First-principles data

Compound & Symmetry & System & Method & Remark & Result \\
\hline
tetragonal Al1 Co1 Cu1 O4 & P4_122 & - & r2SCAN+U & One compound that might be among its lowest competing phases, Cu5Co19O32 (structure by analogy, space group R3m, with 56 atoms in its primitive cell), went uncalculated, so the energy above the hull may be too low & energy above the hull (EAH) 18 meV atom⁻¹ \\
triclinic Na$_{2}$SSb$_{2}$SeTe$_{2}$ & P1, No. 1 & - & DFT-r2SCAN & - & lowest zone-centre optic mode frequency (negative when imaginary) 40.23 cm⁻¹ \\
hexagonal B$_{2}$Rh$_{3}$Y & P6/mmm, No. 191 & neutral V$_\text{Y}$ center, Y-rich chemical potentials & DFT-r2SCAN & - & formation energy before relaxation 4.24 eV; change in net magnetic moment 0.0 μB \\
tetragonal GdMo$_{2}$NaO$_{8}$ & I-4, No. 82 & - & DFT-r2SCAN & - & Weiss temperature θ$_{W}$ -0.46 K \\
rhombohedral AlIn$_{2}$O$_{6}$Sc & R3, No. 146 & - & DFT-r2SCAN & - & powder SHG coefficient 1.50 pm/V; max. d$_{SHG}$ (all polarizations parallel) 2.21 pm/V; Miller coefficient 0.049 pm/V \\
RbIF & I4/mmm & - & SevenNet-l3i5 (machine-learned potential) & - & heat of formation -1.89 eV atom⁻¹ \\
orthorhombic cesium carbonate & Pnma, No. 62 & - & r2SCAN + SOC & - & VB spin splitting 0.00 meV; linear spin-splitting coefficient for holes 0.00 eV Å; conduction-band spin splitting 0.00 meV; conduction-band spin-splitting coefficient α 0.00 eV Å \\
orthorhombic Au$_{3}$Ba$_{3}$Zn$_{2}$ & Cmcm, No. 63 & - & DFT-r2SCAN & - & shear elastic modulus 11.2 GPa; Young's modulus 30.0 GPa; Poisson ratio (ν) 0.34; mass density 7.95 g/cm³; bulk modulus −V(∂P/∂V) 30.8 GPa; universal anisotropy index (5G_V/G$_{R}$ + K$_{V}$/K$_{R}$ − 6) 0.28 \\